Simulation summary

| crystal | space group | system | theory | result |
|---|---|---|---|---|
| gadolinium osmium iridium boride Gd2Os3Ir6B6 | P6/mmm, hexagonal | - | r2SCAN meta-GGA | shear modulus μ 120.7 GPa; Young modulus 313 GPa |
| PbF4 | I4/mmm | sheet, 1 layer | r2SCAN+D3(BJ) | cleaving energy 0.37 J/m^2 |
| AlB2-type YB2 | P6/mmm, hexagonal | under biaxial strain of +0.75% in the (10-10) plane | WC | density of states within about 0.2 eV of the Fermi energy 0.334 states/eV per atom; ⟨v_F⟩ 5.995 10⁵ m/s; strain energy per atom 1.661 meV atom⁻¹; mean biaxial stress (tension positive) 3.087 GPa |
| scandium cobalt silicide ScCoSi2 | Cmcm, orthorhombic | - | r2SCAN+rVV10 | ω_p (maximum over directions) 5.69 eV; plasma frequency anisotropy (ω_p,max − ω_p,min) 2.86 eV |